Sr3GeN3 [R-3, no. 148] by DFT-r2SCAN -> linear pressure coefficient of Eg -12.9 meV/GPa, theoretical ∂Eg/∂(ln V) 0.90 eV, theoretical volume deformation potential of the minimum direct band gap -0.47 eV, modulus of hydrostatic compression 69.5 GPa
γ-Y2Si2O7 [P21/c] by GW (G0W0 from r2SCAN) -> theoretical energy gap 7.76 eV
Rb2GaAlSn4 [P21, no. 4], temperature: 900, bands: hse06, carriers: holes, doping: 19 by AMSET without the carriers' screening of phonons (r2SCAN's bands fitted to HSE06's, with spin-orbit coupling) -> relative contribution of polar optical phonons to hole scattering in the pure crystal at 900 K 69 %, polar optical phonon scattering rate of holes in the pure crystal at 900 K 39.0 per ps, S (AMSET, p = 10¹⁹ cm⁻³, T = 900 K) 453 μV K⁻¹
O as an interstitial at the interface of NiSi0.5Ge0.5(10-1) on Si0.5Ge0.5(111), 1.88×10¹⁴ per cm² by DFT-HSE06 (remark: another sort of site lies lower; an idealized interface; the same calculation in r2SCAN failed its lab check) -> electron SBH 0.47 eV, ΦBp 0.45 eV
TiAu3Al2 [P63/mmc] by DFT-r2SCAN -> N(EF) 0.47 per eV per atom
NbIrS4 [Pmn21, no. 31], (0 1 3) surface plane, terminated by S over S, NbS (out of Nb2S), a half layer of S, S, IrS (out of IrS2), Nb, S and Ir2S2, from the bulk band edges by DFT-HSE06 -> surface electron affinity (EA) 5.33 eV
Na2S·5H2O [Cmcm, no. 63] by r2SCAN+rVV10 -> incompressibility 32 GPa
CuMn2AlO6 [P-1, no. 2], (-1 1 3) surface plane, on: cation by r2SCAN+U -> H2O adsorption energy (ΔE_ads) at a cationic metal or metalloid center -1.52 eV
MgRu2O5 [P-1] by DFT-r2SCAN -> theoretical minimum vertical gap between the valence and conduction bands 0.24 eV
Pb2(HF2)(PF6)F2 [P-1, no. 2] by r2SCAN+rVV10 -> average volume of lead atoms by Bader partitioning 20.9 Å3, average volume of phosphorus atoms by Bader partitioning 2.1 Å3, average volume of hydrogen atoms by Bader partitioning 0.8 Å3, average volume of fluorine atoms by Bader partitioning 13.4 Å3
SrNi3Rh4O12 [Im-3, no. 204] by DFT-HSE06 -> theoretical single-spin-channel band gap 0.97 eV
BaMg2Si2 [P21/m, no. 11] by DFT-r2SCAN -> average volume of barium atoms by Bader partitioning 27.8 Å3, average volume of magnesium atoms by Bader partitioning 7.6 Å3, average volume of silicon atoms by Bader partitioning 39.1 Å3